## Ca3Pd8Zn intermetallic (space group R3m)
r²SCAN results
states at the Fermi level per eV per atom of its element (Ca 3d): 0.28
states at the Fermi level per eV per atom of its element (Pd 4d): 0.57
states at the Fermi level per eV per atom of its element (Zn 3d): 0.004

## potassium magnesium silver selenide (KMgAgSe2) (space group P2/c)
PBEsol results
bulk modulus: 19 GPa

## K2NdO15P5 (space group Cc)
r²SCAN results
strongest infrared line: 969 cm-1
strongest infrared line's intensity: 1750 km/mol
total infrared intensity: 15518 km/mol
highest polar longitudinal frequency: 1327 cm-1

## Ge2O8PaRb3 (space group P-3m1)
r²SCAN results
distance to the next valence band: 0.00 eV

## yttrium telluride (Y3Te4) (space group C2/m)
r2SCAN+rVV10 results
elastic constant (C11): 68.2 GPa
elastic constant (C12): 31.6 GPa
elastic constant (C13): 23.6 GPa
elastic constant (C22): 83.2 GPa
elastic constant (C23): 14.7 GPa
elastic constant (C33): 87.2 GPa

## NaIn2F7 (space group Cmmm)
r²SCAN results
energy above hull: 51 meV/atom
cohesive energy: 4.01 eV/atom
density: 4.38 g/cm³

## TlIn2Br4 (space group C2/m)
r2SCAN+rVV10 results
energy above hull: 89 meV/atom
cohesive energy: 2.74 eV/atom
density: 4.99 g/cm³
formation energy with spin-orbit coupling: -0.776 eV/atom

## ZrTiTe4Br4 (space group C2)
r2SCAN+D3(BJ) results
remark: doubtful
hole mass (harmonic mean over directions): 0.991 m_e

## SrNb6Sn6 intermetallic (space group P6/mmm)
r²SCAN results
mean Bader basin volume (Sr): 17.6 Å³
mean Bader basin volume (Nb): 18.0 Å³
mean Bader basin volume (Sn): 26.6 Å³

## orthorhombic perovskite O3ScY, Y diffusion via vacancies, ion charge: 3, path: the easiest that leads in all three directions
r2SCAN on a learned potential's paths results
migration barrier in all three directions: 3.48 eV

## ordered GeSe0.75S0.25 (space group P-1), Se 3d core level, reference: 2H-NbSe2, in space group 194
r²SCAN results
binding energy from the valence band top: 53.77 eV
binding energy shift: 0.67 eV
initial state part of the shift: 0.42 eV
screening part of the shift: 0.24 eV

## FeU2Se5 (space group C2/c)
r²SCAN results
calculated least direct gap: 0.49 eV
calculated band gap with spin-orbit coupling: 0.29 eV

## Ca2Ge3O8 (space group C2/m)
HSE06 results
calculated band gap: 5.06 eV

## SrAgAl3 intermetallic (space group I4mm)
r²SCAN results
interband ε2 (3 eV): 17
interband ε2 (5 eV): 4.1

## Y4PdAl intermetallic (space group F-43m)
r²SCAN results
interband ε2 (0.5 eV): 63
interband ε2 (0.75 eV): 33
interband ε2 (1 eV): 34
interband ε2 (1.25 eV): 30
interband ε2 (1.5 eV): 24
interband ε2 (2 eV): 18

## Br5Np2O2 (space group C2/m), Mössbauer hyperfine parameters of 237Np
r²SCAN results
isomer shift against NpAl2 (Np): -13 mm/s

## cobalt niobium sulfide (CoNb2S6) (space group P-1)
r2SCAN+rVV10 results
mean phonon frequency (Co): 205 cm-1
mean phonon frequency (Nb): 199 cm-1
mean phonon frequency (S): 274 cm-1

## rock-salt GaTe (space group Fm-3m)
r²SCAN results
states at Fermi level with spin-orbit coupling: 0.38 per eV per atom

## Y4RuSe2 (space group Cmcm)
r2SCAN+rVV10 results
permittivity at 633 nm (ε1): 3.5
permittivity at 633 nm (ε2): 12

## Au3NiIn2 intermetallic (space group P3m1)
r²SCAN results
calculated band gap: 0.00 eV

## Ti6Pd7Al16 intermetallic (space group Fm-3m)
r²SCAN results
electron phonon coupling lambda: 0.66
three lowest branches share of lambda: 41 %
superconducting temperature: 2.7 K
superconducting temperature anisotropic: 3.2 K
superconducting temperature by McMillan's formula: 3.1 K
superconducting temperature by Allen and Dynes formula: 3.2 K

## strontium manganese aluminum oxide (Sr2MnAlO6) (space group Fm-3m)
r2SCAN+U results
magnetisation: 0.42 T
spin polarisation at Fermi level: -95 %

## wurtzite OZn (space group P6_3mc), S-vacancy pair (S_O–V_Zn)
HSE06 results
remark: S_O–v_Zn(+4) can rearrange into a lower defect; S_O–v_Zn(+4) may not be converged; S_O–v_Zn can rearrange into a lower defect; the host may rearrange around S_O(+2)
binding energy (positive if they attract) (S_O(+2) + v_Zn(+1) + h⁺ → S_O–v_Zn(+4)): 5.70 eV

## baddeleyite (O2Zr), Si-Si pair (Si_Zr–Si_Zr)
HSE06 results
remark: a level of Si_Zr–Si_Zr may be missing
binding energy (positive if they attract) (Si_Zr(0) + Si_Zr(+1) → Si_Zr–Si_Zr(+1)): 0.93 eV
binding energy (positive if they attract) (Si_Zr(0) + Si_Zr(0) → Si_Zr–Si_Zr(0)): 0.77 eV

## Rh4Zn3Ge (space group P4/mmm)
r²SCAN results
resistivity times mean free path along worst axis: 13.1 ×10⁻¹⁶ Ω m²

## Dy2RhCu intermetallic (space group Fm-3m), (211) surface plane
r²SCAN results
work function: 3.15 eV

## rhodium palladium arsenide (RhPd3As2) (space group Ibam)
r²SCAN results
resistivity times mean free path along worst axis: 28.5 ×10⁻¹⁶ Ω m²

## ScZr2 (space group P6/mmm), spin-orbit: if heavy
r²SCAN results
logarithmic mean energy of the phonons that couple in r2SCAN, with any correction for spin-orbit coupling: 13.9 meV
London penetration depth without defects in r2SCAN, with any correction for spin-orbit coupling: 68 nm
coherence length without defects in r2SCAN, with any correction for spin-orbit coupling: 33 nm
spread of the superconducting gap over the Fermi surface in r2SCAN, with any correction for spin-orbit coupling: 95 %
product of λ and the phonons' mean square energy in r2SCAN, with any correction for spin-orbit coupling: 206 meV²

## thallium indium tin chloride (Tl2In2SnCl6) (space group C2/m)
r2SCAN+rVV10 results
nearest neighbours (Sn–Cl): 2.84 Å
nearest neighbours (In–Cl): 3.00 Å
nearest neighbours (Tl–Cl): 3.07 Å

## potassium lanthanum silver iodide (KLaAg2I6) (space group R3)
HSE06 results
calculated smallest direct gap: 2.930 eV

## double perovskite AlO6Sr2Ta (space group Fm-3m), (110) plane strained biaxially by +0.5%
r2SCAN0 results
calculated band gap: 6.19 eV

## skutterudite Co2Ge3S3 (space group R-3), S-site As (As_S), 18f site at (0.05, 0.45, 0.1)
r2SCAN with HSE06 band edges results
transition level above valence band (0/-1): 0.01 eV
transition level below conduction band (0/-1): 1.18 eV